Calculated properties

We ran PBEsol on Zn2STe (P3m1) (external pressure of 0.5 GPa) (remark: doubtful: the gap is so narrow that the bands may be inverted) and found that its hole mass (harmonic mean over directions) is 0.222 m_e.

When RbLuS2 (P63/mmc) is calculated with r²SCAN+rVV10, the density is 5.20 g/cm³ and the cohesive energy is 4.98 eV/atom.

We ran r²SCAN with independent particles and r²SCAN's gap on CaCd(SeCN)4 (P-1) (gap: own, wavelength: 589, thickness: 500) and found that its electronic permittivity by independent particles is 4.01.

We ran r²SCAN+rVV10 with independent particles and HSE06's gap, where absorption reaches 1 per μm on InTe (R3m) and found that its photon energy at which absorption reaches 1 per μm is 1.27 eV.

When Ca2PI (R-3m) is calculated with PET-OMAD-S (machine-learned potential), the formation energy is -1.50 eV/atom.

We ran r²SCAN+rVV10 on Sb2O3 (antimony trioxide) (Ama2) and found that its formation energy is -1.42 eV/atom. Experimentally, Sb4O6 (senarmontite, cubic, Fd-3m) has a formation enthalpy of -336.8 kcal/mol.

When Lu2ZnTiO6 (R3) is calculated with r²SCAN, the volume is 11.9 Å³/atom.

When TaWGe (P3m1) is calculated with PBEsol, the lowest optical phonon at the zone centre (negative if imaginary) is 66.21 cm⁻¹.

When InGa3P4 (R3m) (under biaxial strain of +0.8% in the (11-20) plane) is calculated with PBE, the hole mass (harmonic mean over directions) is 0.222 m_e.

We ran PBE on L12 MnPt3 and found that its density is 17.56 g/cm³, its energy above competing phases is -49 meV/atom, its cohesive energy is 5.47 eV/atom and its states at Fermi level is 0.78 per eV per atom.

We ran MACE-MPA-0+D3(BJ) (machine-learned potential) on an ultrathin sheet of Ti2N2ClBr (Pmm2) (N = 3 layers) and found that its cleavage energy is 0.33 J/m2.

We ran r²SCAN+rVV10 on P2TeO7 (P21) and found that its volume is 13.4 Å³/atom.

When delafossite CuCoO2 is calculated with PET-OMAD, quasi-harmonic to first order (on a structure that the potential relaxed and DFT didn't), the mean linear thermal expansion at 300 K by a learned potential is 6.7 10⁻⁶/K, the mean linear thermal expansion from 300 to 1000 K by a learned potential is 8.4 10⁻⁶/K, the mean Grüneisen parameter at 300 K by a learned potential is 1.18, the thermal expansion along a at 300 K by a learned potential is 9.9 10⁻⁶/K, the thermal expansion along b at 300 K by a learned potential is 9.9 10⁻⁶/K and the thermal expansion along c at 300 K by a learned potential is 0.2 10⁻⁶/K.

When an ultrathin sheet of O1-cobalt dioxide (N = 2 layers) is calculated with PBE+D3(BJ), the cleavage energy is 0.34 J/m2.

We ran r²SCAN+U on MnRuCl6 (R-3) and found that its density is 3.45 g/cm³ and its energy above competing phases is 61 meV/atom.

We ran PBEsol on Na2SnS3 (Cc) and found that its formation energy is -0.81 eV/atom.

We ran LDA on B2NAs (P-4m2) (+2% biaxial strain in the (001) plane, other dimensions held) and found that its energy relative to the unstrained cell is 11.40 meV/atom and its mean in-plane stress, positive in tension is 9.395 GPa.

When LiBrO3·H2O (P1) is calculated with rev-vdW-DF2, the calculated band gap is 3.91 eV.

We ran r²SCAN on B2 LuCd and found that its calculated band gap is 0.00 eV.

When Mn2O3 (manganese(III) oxide) (R-3) is calculated with r²SCAN+U, the spin-phonon shift at Γ is 57 cm⁻¹ and the lowest optical vibration at Γ in either order is 165 cm⁻¹.

We ran PBEsol, fully quasi-harmonic on CaBeF4 (calcium fluoroberyllate) (I41/a) and found that its mean linear thermal expansion at 300 K in the full quasi-harmonic approximation by PBEsol is 17.9 10⁻⁶/K.

We ran optB88-vdW on SnGeO2 (P4/nmm) (under uniaxial strain of +3% in the [110] direction, other dimensions fixed) and found that its calculated smallest direct gap is 1.936 eV.

We ran PBEsol on c-boron arsenide and found that its lattice constant a is 4.778 Å, its density is 5.222 g/cm³, its mean distance to the nearest neighbour is 2.069 Å, its shortest distance from B to its first shell of neighbours is 2.069 Å and its longest distance from B to its first shell of neighbours is 2.069 Å. When it is measured, a = 4.777 Å and the density is 5.22 g/cm³.

When hexagonal zinc sulfide (uniaxial strain ε = -1% along [0001]) is calculated with PBEsol, the lowest optical phonon at the zone centre (negative if imaginary) is 67.30 cm⁻¹, the mean lattice thermal conductivity at 300 K is 41.26 W/(m K), the lattice thermal conductivity across the c axis at 300 K is 41.14 W/(m K), the lattice thermal conductivity along the c axis at 300 K is 41.51 W/(m K) and the mean lattice thermal conductivity at 300 K with a single isotope of each element is 47.32 W/(m K). Experiment gives unstrained ZnS (F-43m) a thermal conductivity of 27 W/(m K) (m-ZnS grade). Experiment gives unstrained ZnS (wurtzite, P63mc) a thermal conductivity of 27 W/(m K) (in the basal plane). Experiment gives unstrained ZnS (zincblende, F-43m) a thermal conductivity of 26.4 W/(m K) (273 K, mineral).